Calculated properties

MgIr4 (I4/m); r2SCAN; reflectance at a wavelength of 450 nm: 70 %; reflectance at a wavelength of 550 nm: 67 %; reflectance at a wavelength of 633 nm: 67 %; reflectance at a wavelength of 650 nm: 67 %
PbCu2SiTe4 (I-42m); r2SCAN; ρ: 6.03 g/cm3; energy relative to competing phases: 98 meV per atom; cohesive energy: 3.17 eV per atom
Rb4H4Te2O10·10H2O (P-1); r2SCAN; 4p-projected electron count per Rb site in the occupied bands: 6.0; VBM-referenced center of mass of the occupied Rb 4p partial DOS: -8.24 eV; 1s-projected electron count per H site in the occupied bands: 0.4; VBM-referenced center of mass of the occupied H 1s partial DOS: -6.12 eV; 5s-projected electron count per Te site in the occupied bands: 0.7; VBM-referenced center of mass of the occupied Te 5s partial DOS: -9.28 eV
Mg3Ti2Ru (P4/mmm), on the lattice of Mg3Sc2Ru; r2SCAN; mean distance to the closest neighbouring atom: 2.934 angstrom; avg. NN distance at the Ti site (13 neighbors): 3.012 angstrom
Rb2HgO2 (110) on a Nb2O5 (100) substrate; r2SCAN+rVV10 with HSE06 band edges; valence-band edge of the film above that of the substrate: 0.85 eV; conduction-band edge of the film above that of the substrate: 0.14 eV
film of Si (110) on DyNiSb (110); r2SCAN+rVV10; work of separation: 2.22 J m⁻²; shortest film–substrate distance: 2.28 angstrom; dipole-induced potential shift at the interface: 1.38 eV
Au4Si (I-42m), (110) slab, 12.0 Å film; HSEsol; calculated band gap: 0.00 eV
Mg3Ni4In2 (P-3m1); r2SCAN; imaginary part of the interband dielectric function at 0.5 eV: 36; imaginary part of the interband dielectric function at 0.75 eV: 14; imaginary part of the interband dielectric function at 1 eV: 13; imaginary part of the interband dielectric function at 1.25 eV: 15; imaginary part of the interband dielectric function at 1.5 eV: 13; imaginary part of the interband dielectric function at 2 eV: 9.3